Computed values

| Crystal | Symmetry | Case | Functional | Result |
|---|---|---|---|---|
| NbBaRbSe4 | P21/m | - | r2SCAN + spin-orbit coupling | magnitude of the valence-band spin splitting 0.00 meV; valence-band spin-splitting coefficient α 0.00 eV Å; spin splitting of the conduction band 0.00 meV; conduction band spin splitting parameter αc 0.00 eV Å |
| Sr6As2PSe | P21/c | - | r2SCAN+rVV10 | average atomic basin volume of strontium from Bader analysis 23.3 Å3; average atomic basin volume of arsenic from Bader analysis 54.7 Å3; average atomic basin volume of phosphorus from Bader analysis 44.6 Å3; average atomic basin volume of selenium from Bader analysis 43.6 Å3 |
| MoSe2(0001)/AlSb(111)B | - | - | r2SCAN+rVV10 with HSE06 band edges | barrier height for holes going from MoSe2 to AlSb 0.08 eV; barrier height for electrons going from AlSb to MoSe2 -0.07 eV |
| rutile tin dioxide | - | F_O–H_i complex | r²SCAN | E_bind (> 0 is attractive) for (F_O-H_i) (q = +2) from F_O (q = +1) + H_i (q = +1) -0.33 eV |
| Sr2Au4GeSi3 | P-4m2 | - | r²SCAN | ⟨q_Bader⟩(Sr) 1.43 e; ⟨q_Bader⟩(Au) -1.01 e; ⟨q_Bader⟩(Ge) 0.17 e; ⟨q_Bader⟩(Si) 0.33 e |
| AlGaPdSr | R3m | - | r²SCAN | size of the Pd NMR quadrupolar coupling CQ 81.1 MHz; maximum palladium nuclear quadrupole resonance (NQR) frequency 24.3 MHz; main component Vzz of the EFG tensor at Ga 7.02 ×10²¹ V/m²; electric field gradient asymmetry η at the gallium nucleus 0.00; size of the Ga NMR quadrupolar coupling CQ 29.0 MHz; maximum gallium nuclear quadrupole resonance (NQR) frequency 14.5 MHz |
| BaAgBiSe3 | P21/m | - | r2SCAN+rVV10 | energy above the convex hull 8 meV/atom; cohesive energy 3.71 eV/atom; calculated density 6.69 g/cc; DFT+SOC formation energy -0.984 eV/atom |
| Ni9HfY2 | R-3m | - | r²SCAN | minimum Ni–Ni interatomic distance 2.39 Å; nearest-neighbour Y–Ni distance 2.79 Å; nearest-neighbour Hf–Ni distance 2.80 Å |
| La2HgS4 | C2/m | - | r2SCAN+rVV10 | energy above the convex hull 40 meV/atom; cohesive energy 4.91 eV/atom; calculated density 5.08 g/cc; DFT+SOC formation energy -1.847 eV/atom |
| CrLiCl4 | Imma | - | r2SCAN+U | vibrational Helmholtz free energy at 50 K 39 meV/atom; vibrational Helmholtz free energy at 100 K 36 meV/atom; vibrational Helmholtz free energy at 200 K 21 meV/atom; vibrational Helmholtz free energy at 298 K -3 meV/atom; vibrational Helmholtz free energy at 600 K -121 meV/atom; vibrational Helmholtz free energy at 1000 K -336 meV/atom |
| Ta4Rh3Au5 | Cm | - | PBEsol | heat of formation -0.22 eV/atom |
| Cs2UCl4F2 | P-1 | - | r2SCAN+U | hole eff. mass (7° from a) 43 m_0 |